Calculated properties

RuPdAl2 (space group P4/mmm); DFT (r2SCAN); energy above hull 0.0 meV/atom; cohesive energy 5.29 eV/atom; states at Fermi level 0.18 per eV per atom; unenhanced Sommerfeld coefficient 1.72 mJ/(mol K²); density 8.02 g/cm³
Y2Au3Al6 (space group P-62m); DFT (r2SCAN); energy above hull 33 meV/atom; cohesive energy 4.30 eV/atom; states at Fermi level 0.48 per eV per atom; unenhanced Sommerfeld coefficient 12.4 mJ/(mol K²); density 7.13 g/cm³; formation energy with spin-orbit coupling -0.690 eV/atom